{"formula": "Na₅TlGa₄", "sg": "I4₁/a, #88", "xc": "r2SCAN meta-GGA", "unit cell volume (Z = 4) [Å³]": 839.6}
{"formula": "Pd₃Pt₂Sb", "sg": "Cmmm, #65", "xc": "r2SCAN meta-GGA", "unit-cell volume (12 atoms) [Å³]": 189.8, "volume per atom [Å³]": 15.82}
{"formula": "CsMoBr₃", "sg": "C2/c, #15", "xc": "r2SCAN+U", "cell volume [Å³]": 723.0, "number of atoms in the cell": 20}
{"formula": "RbBaBiSnTe₄Se", "sg": "Cmc2₁, #36", "xc": "r2SCAN+rVV10", "volume of the unit cell [Å³]": 1326, "number of formula units Z": 4, "volume per atom [Å³]": 36.82}
{"formula": "La₃SbS₃", "sg": "Cc, #9", "xc": "r2SCAN meta-GGA", "volume of the unit cell (28 atoms) [Å³]": 741.4}
{"formula": "CuGaSSe", "sg": "I2₁2₁2₁, #24", "xc": "GGA-PBE", "cell volume V (Z = 4) [Å³]": 337.0}
{"formula": "CrVO4-type FeVO₄", "xc": "r2SCAN+U", "unit cell volume (24 atoms) [Å³]": 286.6}
{"formula": "CsSrRhO₃", "sg": "C2/m, #12", "xc": "r2SCAN meta-GGA", "unit cell volume (Z = 4) [Å³]": 433.7}
{"formula": "Ru₆Cd₅P", "sg": "Immm, #71", "xc": "HSE06 hybrid DFT", "remark": "doubtful", "unit cell volume [Å³]": 388.2, "number of atoms in the cell": 24}
{"formula": "rock-salt NbC", "xc": "r2SCAN+rVV10", "cell volume V [Å³]": 89.60, "number of formula units Z": 4}
{"formula": "SrFeCu₉P₄", "sg": "C2/m, #12", "xc": "GGA-PBE", "cell volume V [Å³]": 841.8, "number of formula units Z": 4}
{"formula": "MnGa₃Nb₁₁MoO₃₆", "sg": "P1, #1", "xc": "r2SCAN meta-GGA", "conventional cell volume (Z = 1) [Å³]": 614.6}
{"formula": "RhTa₃", "sg": "Pm3̄m, #221", "xc": "GGA-PBEsol", "unit cell volume (Z = 1) [Å³]": 66.86, "volume per atom [Å³]": 16.71}
{"formula": "CuAu-ordered InGaP2", "sg": "P-4m2", "xc": "GGA-PBE", "cell volume [Å³]": 94.67, "number of atoms in the cell": 4}
{"formula": "MgZnO₂", "sg": "R3̄m, #166", "xc": "PBE+D3(BJ)", "volume of the unit cell (hexagonal axes) [Å³]": 115.7, "number of formula units Z": 3}
{"formula": "CuNiO₂", "sg": "P3₁21, #152", "xc": "r2SCAN meta-GGA", "unit cell volume (24 atoms) [Å³]": 224.4}
{"formula": "HoV2B6", "sg": "P6/mmm", "xc": "GGA-PBE", "volume of the unit cell [Å³]": 80.91, "number of formula units Z": 1}
{"formula": "In4GaAsBi4", "sg": "Imm2", "xc": "r2SCAN meta-GGA", "unit cell volume (Z = 2) [Å³]": 701.6}
{"formula": "ordered Sc₂MnFeSi₁.₅Ge₀.₅", "sg": "Pm, #6", "xc": "r2SCAN meta-GGA", "unit-cell volume (12 atoms) [Å³]": 196.0, "volume per atom [Å³]": 16.34}
{"formula": "MnFeO₂(OH)", "sg": "Pna2₁, #33", "xc": "r2SCAN+U+rVV10", "unit cell volume (48 atoms) [Å³]": 478.6}
{"formula": "antiperovskite Sc₃BPb", "xc": "PET-OMAD-S (machine-learned potential)", "unit cell volume [Å³]": 99.15, "number of formula units Z": 1, "volume per atom [Å³]": 19.83}
{"formula": "Sc₆FeSb₂", "sg": "P6̄2m, #189", "xc": "r2SCAN meta-GGA", "volume of the unit cell (9 atoms) [Å³]": 199.9, "volume per atom [Å³]": 22.21}
{"formula": "ScAlN₂", "sg": "R3̄m, #166", "xc": "GAM", "unit cell volume (hexagonal axes) [Å³]": 120.6, "number of formula units Z": 3, "volume per atom [Å³]": 10.05}
{"formula": "MnIrP", "sg": "P6̄2m, #189", "xc": "HSE12s", "remark": "doubtful", "unit cell volume (Z = 3) [Å³]": 128.2}
{"formula": "SnSb₂Te₄", "sg": "I4̄m2, #119", "xc": "GGA-PBEsol", "unit cell volume (14 atoms) [Å³]": 452.5}
{"formula": "Nb₄ZnC₂P", "sg": "P6̄m2, #187", "xc": "optB86b-vdW", "volume of the conventional unit cell [Å³]": 112.3, "number of formula units Z": 1}
{"formula": "ordered InP₀.₂As₀.₈", "sg": "I4̄m2, #119", "xc": "LAK", "unit-cell volume [Å³]": 585.3, "number of atoms in the cell": 20}
{"formula": "Cs₂SrPu₃O₁₂", "sg": "P1̄, #2", "xc": "r2SCAN+U", "cell volume [Å³]": 312.8, "number of formula units Z": 1}
{"formula": "Ba8La", "sg": "I4/mmm", "xc": "r2SCAN meta-GGA", "unit cell volume [Å³]": 1128, "number of formula units Z": 2}
{"formula": "FeSbP", "sg": "Pmn2₁, #31", "xc": "rSCAN", "cell volume (6 atoms) [Å³]": 96.36}
{"formula": "Ca₂TaTe₄", "sg": "Immm, #71", "xc": "r2SCAN meta-GGA", "unit cell volume [Å³]": 953.1, "number of formula units Z": 4}
{"formula": "CuAu-type NbIr", "xc": "optB88-vdW", "unit cell volume [Å³]": 32.36, "number of atoms in the cell": 2}